DFT results

Within r2SCAN+rVV10, SnGe₁₇As₂ (space group R3m) is found to have a unit cell volume (hexagonal axes) of 1385 Å³ and a number of formula units Z of 3.
Within optB86b-vdW, SiNF (space group Pmn2₁) is found to have a unit cell volume (6 atoms) of 69.42 Å³ and a volume per atom of 11.57 Å³.
Ga4P3As (space group P-43m) was studied in GFN1-xTB (tight binding), where its unit cell volume equals 182.6 Å³ and its number of formula units Z equals 1.
LuHf2Be2Ge2 (space group Immm) was studied in r²SCAN, where its unit cell volume equals 232.4 Å³ and its number of atoms in the cell equals 14.
Within LDA, Ga₃PAs₂ (space group P3m1) is found to have a unit cell volume of 129.2 Å³ and a number of atoms in the cell of 6.
Zn₂Al₂PN₅ (space group P1) was studied in r2SCAN+rVV10, where its unit cell volume equals 414.4 Å³ and its number of formula units Z equals 4.
Within r2SCAN+rVV10, Li₂CaTeI₂ (space group R3m) is found to have a unit cell volume (hexagonal axes) of 570.4 Å³, a number of formula units Z of 3 and a volume per atom of 31.69 Å³.
Within PBE+D3(BJ), Pt₃SSe₅ (space group P31m) is found to have a unit cell volume (Z = 1) of 175.4 Å³.
Within r²SCAN, TlMn₃CrO₈ (space group R3̄m) is found to have a unit cell volume (hexagonal axes, 39 atoms) of 578.0 Å³ and a volume per atom of 14.82 Å³.
SnGe₂O₆ (space group C222) was studied in rigid-ion Morse (force field), where its unit cell volume (Z = 2) equals 345.7 Å³.
C₂₆H₁₄F₄I₂N₆ (space group P1̄) was studied in r2SCAN+rVV10, where its unit cell volume (52 atoms) equals 588.6 Å³.
Within PET-OMAD-S (machine-learned potential), Sn₂C₇Si (space group Cm) is found to have a unit cell volume of 203.6 Å³ and a number of atoms in the cell of 20.
Within PBE+U, Cu₃CrMn₂O₆ (space group C2/m) is found to have a unit cell volume of 285.6 Å³ and a number of atoms in the cell of 24.
V₁₂Ge₃As (space group Pmmm) was studied in r²SCAN, where its unit cell volume (16 atoms) equals 211.5 Å³.
zinc-blende BeSe (space group F-43m) was studied in r²SCAN, where its unit cell volume (8 atoms) equals 138.0 Å³.
AlBr₂I (space group Cmcm) was studied in PBEsol, where its unit cell volume (16 atoms) equals 495.6 Å³.
Within PBEsol, Hg₃Zn₂STe₄ (space group R3m) is found to have a unit cell volume (hexagonal axes) of 900.2 Å³ and a number of atoms in the cell of 30.
Within r2SCAN+rVV10, K₄H₂Se (space group R3̄m) is found to have a unit cell volume (hexagonal axes, Z = 3) of 696.4 Å³.
Within r2SCAN+rVV10, Fr₂KGdBr₆ (space group Fm3̄m) is found to have a unit cell volume (40 atoms) of 1608 Å³ and a volume per atom of 40.19 Å³.
Within PBEsol, SrMo3W3S8 (space group P1) is found to have a unit cell volume of 275.6 Å³ and a number of atoms in the cell of 15.
Cs₂NaMoF₆ (space group Fm3̄m) was studied in r2SCAN+U, where its unit cell volume (Z = 4) equals 692.4 Å³ and its volume per atom equals 17.31 Å³.
Within r²SCAN, cubic WSnO₄ is found to have a unit cell volume of 396.4 Å³, a number of atoms in the cell of 24 and a volume per atom of 16.52 Å³.
Within revTPSS, Ti₂As₃S (space group P4mm) is found to have a unit cell volume of 98.78 Å³ and a number of atoms in the cell of 6.
Within PBEsol, Pb₄ZnS₄Se (space group R3m) is found to have a unit cell volume (hexagonal axes) of 920.0 Å³, a number of atoms in the cell of 30 and a volume per atom of 30.67 Å³.